DFT results

tetragonal Ni2PdCu (No. 123) | r²SCAN | net magnetic moment μ 0.40 μB per atom
hexagonal Tb2Mn3Cu9P7 (No. 174) | r²SCAN | fraction of incident sunlight absorbed by an opaque specimen 51 % | daylight transmission at 10 nm thickness 22 % | hyperbolic spectral bandwidth Δ(ħω) 0.00 eV | average interband ε₂ between 800 and 2500 nm 17
triclinic C10H10FeN4O10 (No. 2) | r2SCAN+rVV10 | theoretical Eg^dir 0.62 eV
cubic ZrCoNi4 (No. 216) | r²SCAN | bare Drude plasma energy 3.37 eV | energy of the lowest-lying plasmon 9.66 eV | LSPR quality factor −ε′/ε″ (λ = 633 nm) 0.53 | fraction of incident sunlight absorbed by an opaque specimen 36 % | daylight transmission at 10 nm thickness 24 % | average interband ε₂ between 800 and 2500 nm 62